Calculated properties

1. hexagonal Sr4FeOS4 [P6_3mc]: r2SCAN total spin moment 0.00 μB/formula unit
2. ZnSb2O4 [Pbcn]: r²SCAN+D4 magnetic moment per formula unit 0.00 μB
3. tetragonal NaMn2P2 [I4/mmm]: r2SCAN total spin moment 0.00 μB/formula unit
4. monoclinic Co4NiIr5 [P2/m]: r2SCAN net magnetic moment 10.27 μB/formula unit
5. tetragonal Fe3SnAl2 [P4/mmm]: HSE06 (remark: another spin order may be lower) total spin moment per formula unit 7.88 μB
6. cubic Ni2CoSn [F-43m]: MS1 (remark: another spin order may be lower) total spin moment per formula unit 2.05 μB
7. tetragonal Ga3AlP4 [I-42m]: r2SCAN net magnetic moment 0.00 μB per formula unit
8. V3H2 [C2/m]: r2SCAN net magnetic moment 0.00 μB/formula unit
9. trigonal Pb2F3 [P-3]: r²SCAN+rVV10 net magnetic moment 0.00 μB/formula unit
10. cubic SrMn7O12: r2SCAN total magnetic moment 27.0 μB/formula unit
11. rhombohedral BiSbScFeO6 [R3]: SCAN (remark: another spin order may be lower) net moment 5.0 μB/formula unit
12. YGa3Ge [P21/m]: r2SCAN total magnetic moment 0.00 μB/formula unit
13. trigonal LiCaAlN2 [P3m1]: r2SCAN total spin moment 0.00 μB/formula unit
14. orthorhombic GeSiO4 [Cmmm]: HSE06 magnetic moment 0.00 μB/formula unit
15. monoclinic Rb2AgAmBr6 [C2/m]: r²SCAN+rVV10 total magnetic moment 6.0 μB/formula unit
16. orthorhombic NaBa4CrO6 [Cmcm]: PBE+U (remark: another spin order may be lower) magnetic moment 3.0 μB per formula unit